DFT results

Q: What does r2SCAN50 give for AlSeCl [Pmmn]?
A: The E$_{onset}$ (α = 10 μm⁻¹) is 6.675 eV, the reflectivity at 589 nm is 11.96 %, the refractive index at 589 nm is 2.058, the Im(ñ) at 589 nm is 0.000, the refractive index at 193 nm is 2.681 and the Im(ñ) at 193 nm is 0.033.

Task: estimate the MGGAC result for B$_2$AsP [P$\bar{4}$m2, tetragonal] (superlattice with a 4 + 4 repeat).
Answer: E$_{onset}$ (α = 10 μm⁻¹) 4.154 eV, reflectivity at 589 nm 24.52 %, refractive index at 589 nm 2.962, Im(ñ) at 589 nm 0.001, refractive index at 193 nm 5.097 and Im(ñ) at 193 nm 2.784

Q: What does DFT (PBEsol) give for RbNa$_2$OCl [P4/mbm, tetragonal]?
A: The E$_{onset}$ (α = 10 μm⁻¹) is 3.686 eV, the reflectivity at 589 nm is 9.470 %, the refractive index at 589 nm is 1.860, the Im(ñ) at 589 nm is 0.196, the refractive index at 193 nm is 1.752 and the Im(ñ) at 193 nm is 0.603.

Q: What does M08-SO give for cubic barium titanium oxide [Pm$\bar{3}$m, cubic]?
A: The E$_{onset}$ (α = 10 μm⁻¹) is 6.614 eV, the reflectivity at 589 nm is 11.80 %, the refractive index at 589 nm is 2.047, the Im(ñ) at 589 nm is 0.000, the refractive index at 193 nm is 2.642 and the Im(ñ) at 193 nm is 0.039.
Measurements on it find a refractive index of 2.4 (cubic perovskite, single crystal, paraelectric phase).

Q: What does DFT (PBEsol) give for Ba2In2O5 [P21/c]?
A: The E$_{onset}$ (α = 10 μm⁻¹) is 2.993 eV, the reflectivity at 589 nm is 13.59 %, the refractive index at 589 nm is 2.167, the Im(ñ) at 589 nm is 0.048, the refractive index at 193 nm is 1.921 and the Im(ñ) at 193 nm is 0.793.

Q: What does MS0 give for CaIrO3-type magnesium metagermanate?
A: The E$_{onset}$ (α = 10 μm⁻¹) is 5.094 eV, the reflectivity at 589 nm is 10.22 %, the refractive index at 589 nm is 1.940, the Im(ñ) at 589 nm is 0.000, the refractive index at 193 nm is 2.227 and the Im(ñ) at 193 nm is 0.281.
In experiments on MgGeO3 (phase not stated), the refractive index is 1.755 (at 589 nm, middle principal value).

Q: What does r2SCAN meta-GGA give for LaSeCl [F$\bar{4}$3m, cubic]?
A: The E$_{onset}$ (α = 10 μm⁻¹) is 3.667 eV, the reflectivity at 589 nm is 18.15 %, the refractive index at 589 nm is 2.484, the Im(ñ) at 589 nm is 0.000, the refractive index at 193 nm is 1.686 and the Im(ñ) at 193 nm is 1.704.

Task: estimate the HSE06 hybrid DFT result for Pb$_3$HgSSe$_3$ [Pm, monoclinic].
Answer: E$_{onset}$ (α = 10 μm⁻¹) 2.355 eV, reflectivity at 589 nm 30.27 %, refractive index at 589 nm 3.398, Im(ñ) at 589 nm 0.387, refractive index at 193 nm 1.310 and Im(ñ) at 193 nm 1.737

Q: What does DFT (PBEsol) give for Li8SrCaBi4 [P2/m]?
A: The E$_{onset}$ (α = 10 μm⁻¹) is 1.668 eV, the reflectivity at 589 nm is 49.47 %, the refractive index at 589 nm is 4.626, the Im(ñ) at 589 nm is 2.228, the refractive index at 193 nm is 0.756 and the Im(ñ) at 193 nm is 1.705.

Task: estimate the DSH result for Na$_2$TeF$_6$ [P$\bar{3}$1c, trigonal].
Answer: E$_{onset}$ (α = 10 μm⁻¹) 7.931 eV, reflectivity at 589 nm 3.435 %, refractive index at 589 nm 1.455, Im(ñ) at 589 nm 0.000, refractive index at 193 nm 1.618 and Im(ñ) at 193 nm 0.000

Task: estimate the mTASK result for Mg2Pb2S2TeSe [Pm].
Answer: E$_{onset}$ (α = 10 μm⁻¹) 3.071 eV, reflectivity at 589 nm 17.23 %, refractive index at 589 nm 2.419, Im(ñ) at 589 nm 0.000, refractive index at 193 nm 1.922 and Im(ñ) at 193 nm 1.268

Task: estimate the HLE16 result for carbon disulphide [Cmce, orthorhombic] (under biaxial strain of -1.6% in the (001) plane).
Answer: E$_{onset}$ (α = 10 μm⁻¹) 3.731 eV, reflectivity at 589 nm 12.49 %, refractive index at 589 nm 2.093, Im(ñ) at 589 nm 0.000, refractive index at 193 nm 1.028 and Im(ñ) at 193 nm 0.004

Task: estimate the MN12-SX result for Al$_2$SSe$_2$ [I4$_1$md, tetragonal] (pressurized to 2 GPa).
Answer: E$_{onset}$ (α = 10 μm⁻¹) 4.947 eV, reflectivity at 589 nm 14.91 %, refractive index at 589 nm 2.258, Im(ñ) at 589 nm 0.000, refractive index at 193 nm 3.017 and Im(ñ) at 193 nm 1.755

Q: What does r2SCAN+D4 give for ordered Mg$_{0.5}$Zn$_{0.5}$GaAlO$_4$ [Imm2, orthorhombic]?
A: The E$_{onset}$ (α = 10 μm⁻¹) is 5.436 eV, the reflectivity at 589 nm is 8.431 %, the refractive index at 589 nm is 1.818, the Im(ñ) at 589 nm is 0.000, the refractive index at 193 nm is 2.037 and the Im(ñ) at 193 nm is 0.263.

Task: estimate the mBEEF result for cadmium diarsenide [I4$_1$22, tetragonal] (under biaxial strain of +2% in the (110) plane, other dimensions fixed).
Answer: E$_{onset}$ (α = 10 μm⁻¹) 1.720 eV, reflectivity at 589 nm 42.92 %, refractive index at 589 nm 4.523, Im(ñ) at 589 nm 1.093, refractive index at 193 nm 1.270 and Im(ñ) at 193 nm 2.169

Task: estimate the HSEsol+SOC result for CaTiPb2O6 [F-43m].
Answer: E$_{onset}$ (α = 10 μm⁻¹) 4.604 eV, reflectivity at 589 nm 16.15 %, refractive index at 589 nm 2.344, Im(ñ) at 589 nm 0.000, refractive index at 193 nm 2.484 and Im(ñ) at 193 nm 1.640

Q: What does HSE06 hybrid DFT give for ordered GeS$_{0.5}$Se$_{0.5}$Te [P2, monoclinic]?
A: The E$_{onset}$ (α = 10 μm⁻¹) is 2.213 eV, the reflectivity at 589 nm is 37.13 %, the refractive index at 589 nm is 4.106, the Im(ñ) at 589 nm is 0.233, the refractive index at 193 nm is 1.919 and the Im(ñ) at 193 nm is 2.139.

Q: What does HSE06 hybrid DFT give for ordered Cu$_2$GeTe$_{0.5}$S$_{0.5}$Se$_2$ [Cm, monoclinic] (superlattice with a 1 + 1 repeat)?
A: The E$_{onset}$ (α = 10 μm⁻¹) is 1.472 eV, the reflectivity at 589 nm is 34.08 %, the refractive index at 589 nm is 3.281, the Im(ñ) at 589 nm is 1.258, the refractive index at 193 nm is 2.309 and the Im(ñ) at 193 nm is 1.569.